[r2SCAN] AuRhMg2 (P4/mmm): calculated band gap = 0.00 eV
[r2SCAN] ordered Na0.5Li0.5AlS2 (Pc): volume = 21.5 Å³/atom
[r2SCAN+rVV10] Ga2Te3 (Imm2): volume = 31.5 Å³/atom
[r2SCAN] HgSO4 (Pmn21): Fröhlich coupling α of the electrons = 2.60, binding of the electrons' large polaron = 97.5 meV, mean energy of the longitudinal polar phonons = 36 meV, electronic permittivity behind the polarons = 3.58, static permittivity behind the polarons = 12.1